RuPt2 intermetallic (I4/mmm)
functional: EV93
D(E) averaged from about 0.4 eV below to about 0.4 eV above E_F: 1.370 states/eV per atom

Rb2LiLaB2O6 (P21/c)
functional: r²SCAN
incompressibility: 57 GPa

Y6BaSi3B6O24F2 (P3m1)
functional: r²SCAN
vertical energy gap from the conduction band edge to the next band up: 0.38 eV
minimum energy spacing between the highest and second-highest valence bands near the band edge: 0.00 eV
smallest principal effective mass of holes: 11.27 m_e
largest principal effective mass of holes: 47.72 m_e
splitting between the spin-up and spin-down valence band maxima: 0.00 eV
separation ΔE between the top valence band and the next lower band at the hole band edge: 0.01 eV

LaYAgIn intermetallic (F-43m)
functional: r²SCAN
mean atomic volume: 27.8 Å3/atom